formula; space group; measured; method; log-log slope of magnetic moment versus volume; K [GPa]
rhombohedral CrTi3S6; #148; -; r2SCAN; 1.08; 62.6
monoclinic NiMn2Se3; #11; -; r2SCAN+rVV10; 0.44; 39.3
CaCu5-type LaNi5; -; bulk modulus = 127 GPa (hexagonal); r2SCAN; 1.29; 146
cubic LiEu2(CN2)Br3; #227; -; r2SCAN; 0.01; 42.3
monoclinic Ba2IrIn; #8; -; r2SCAN+rVV10; -8.21; 10.1
tetragonal Sc5RhIn4; #123; -; r2SCAN; 0.56; 79.6
cubic Ni7Si; #225; -; r2SCAN; 1.24; 223
tetragonal FeCo3; #123; -; r2SCAN; 0.42; 207
tetragonal EuZn11; #141; -; r2SCAN; 0.03; 85.7
orthorhombic ScCo2Zn; #63; -; r2SCAN; 1.35; 109
triclinic BiMnVO5; #2; -; r2SCAN+U; 0.00; 55.7
TaFe4Pd; F-43m; -; r2SCAN; 0.84; 194
monoclinic FeNi5; #12; -; r2SCAN; 0.62; 211
rhombohedral Sc4CoRh2Ga; #166; -; r2SCAN; 1.62; 118
rhombohedral Sc2Fe9Al8; #166; -; r2SCAN; 1.33; 125
Co3Ir5; C2/c; -; r2SCAN; 1.19; 293
tetragonal ThCo2Ge2; #139; -; r2SCAN; 1.46; 143
orthorhombic Mn2B; -; -; r2SCAN; 1.73; 222
orthorhombic Y6Co2Ga; #71; -; r2SCAN; 3.30; 52.9
LiYbCu2P2; P-3m1; -; r2SCAN; 0.14; 89.1
Co2MnSn; Fm-3m; -; r2SCAN; 0.56; 172
tetragonal La4Ge2Bi; #122; -; r2SCAN; 7.32; 47.8
Sc4Sb3; I-43d; -; r2SCAN; 0.74; 75.3
tetragonal NbMn4P2; #136; -; r2SCAN; 2.47; 152
FeRhPd2Pt2; Pmc21; -; r2SCAN; 0.90; 220